Calculated properties

We ran r2SCAN+rVV10 on YMgScSe4 in Imma and found that its elastic constant (C11) is 92.7 GPa, its elastic constant (C12) is 35.8 GPa, its elastic constant (C13) is 49.4 GPa, its elastic constant (C22) is 96.9 GPa, its elastic constant (C23) is 53.3 GPa and its elastic constant (C33) is 80.1 GPa.
We ran DFT-r2SCAN on AgAlSe2 in R-3m and found that its elastic constant (C11) is 95.3 GPa, its elastic constant (C12) is 29.0 GPa, its elastic constant (C13) is 30.4 GPa, its elastic constant (C33) is 228 GPa, its elastic constant (C44) is 1.6 GPa and its elastic constant (C14) is 5.3 GPa.
When La2RhGa3 in Cm is calculated with DFT-r2SCAN, the elastic constant (C44) is 34.9 GPa, the elastic constant (C55) is 25.8 GPa, the elastic constant (C66) is 20.5 GPa, the elastic constant (C15) is -7.7 GPa, the elastic constant (C25) is 17.4 GPa and the elastic constant (C35) is -1.8 GPa.
When WO2F2 in Cmcm is calculated with r2SCAN+rVV10, the elastic constant (C11) is 203 GPa, the elastic constant (C12) is 89.0 GPa, the elastic constant (C13) is 8.6 GPa, the elastic constant (C22) is 196 GPa, the elastic constant (C23) is 10.9 GPa and the elastic constant (C33) is 42.7 GPa.
When SrHfV2O8 in C2/m is calculated with DFT-r2SCAN, the elastic constant (C46) is -7.2 GPa.
When ordered In4.5Ga0.5Sn in Pmmm is calculated with DFT-r2SCAN, the elastic constant (C44) is 1.9 GPa, the elastic constant (C55) is 20.4 GPa and the elastic constant (C66) is 1.5 GPa.
When Sr3MoN4 in C2/c is calculated with DFT-r2SCAN, the elastic constant (C44) is 31.8 GPa, the elastic constant (C55) is 33.0 GPa, the elastic constant (C66) is 15.4 GPa, the elastic constant (C15) is 6.2 GPa, the elastic constant (C25) is -5.7 GPa and the elastic constant (C35) is -7.8 GPa.
When Ca5In2Sb6 in Pbam is calculated with r2SCAN+rVV10, the elastic constant (C11) is 75.1 GPa, the elastic constant (C12) is 20.5 GPa, the elastic constant (C13) is 19.3 GPa, the elastic constant (C22) is 72.5 GPa, the elastic constant (C23) is 28.4 GPa and the elastic constant (C33) is 88.8 GPa.